{"formula": "Hg₄Zn₄SeSTe₆", "sg": "P1, No. 1", "case": "+1.2% biaxial strain in the (001) plane", "xc": "r²SCAN", "maximum distance from Se to its first-shell neighbors [Å]": 2.728, "strain along the (001) plane normal [%]": -1.084}
{"formula": "Sr5N2Se2", "sg": "C2/m", "case": "+3% biaxial strain in the (001) plane", "xc": "HSE06", "maximum distance from Se to its first-shell neighbors [Å]": 3.284, "strain along the (001) plane normal [%]": -1.967}
{"formula": "LiInSSe", "sg": "I212121", "case": "+3% uniaxial strain along [100]", "xc": "r²SCAN", "maximum distance from Se to its first-shell neighbors [Å]": 2.585, "average transverse strain [%]": -1.030}